First-principles data

Task: estimate the r²SCAN result for the TaV2O6(110) surface in P42/mnm (terminated by 3 O over Ta2V4O6).
Answer: surface energy 0.87 J/m2

Q: What does r²SCAN give for NaYb(CO3)F2 in Pnma?
A: The magnetisation is 0.12 T.

Task: estimate the r²SCAN+rVV10 result for Bi3Se4 in C2/m.
Answer: bulk modulus 41 GPa

Q: What does r²SCANh give for Na2AuCoO4 in Pm?
A: The magnetic moment is 0.00 μB/atom.

Task: estimate the r²SCAN result for MgPd2Zn2 in P4/mbm.
Answer: resistivity times mean free path along worst axis 11.7 ×10⁻¹⁶ Ω m²

Task: estimate the r²SCAN result for Cu2AuZnAl in P21/m.
Answer: states at the Fermi level per eV per atom of its element (Cu 3d) 0.10, states at the Fermi level per eV per atom of its element (Au 5d) 0.074, states at the Fermi level per eV per atom of its element (Zn 3d) 0.008 and states at the Fermi level per eV per atom of its element (Al 3p) 0.45

Q: What does PBEsol give for VCrPt4 in Pmmm (+3% uniaxial strain parallel to [010])?
A: The lowest optical phonon at the zone centre (negative if imaginary) is 67.96 cm⁻¹.

Task: estimate the r²SCAN result for CuCo2Se4 in C2/m.
Answer: states at the Fermi level 0.41 per eV per atom

Q: What does r²SCAN give for Ta3SiC2 in P63/mmc?
A: The field gradient Vzz (Si) is -5.30 ×10²¹ V/m², the field gradient's asymmetry (Si) is 0.00, the field gradient Vzz (C) is -0.07 ×10²¹ V/m² and the field gradient's asymmetry (C) is 0.00.

Task: estimate the r²SCAN result for Ti3ZnIn2 in P4/mmm.
Answer: nearest neighbours (Ti–Zn) 2.77 Å, nearest neighbours (In–In) 2.94 Å and nearest neighbours (Ti–Ti) 2.94 Å

Q: What does r²SCAN+rVV10 give for RhNb5Te12 in C2/m?
A: The electrons per atom (filled shells, Te 5p) is 4.1 and the band centre from the Fermi level (filled shells, Te 5p) is -3.08 eV.

Task: estimate the r²SCAN result for Ti3Ta3N in Fd-3m.
Answer: elastic constant (C11) 249 GPa, elastic constant (C12) 133 GPa and elastic constant (C44) 47.8 GPa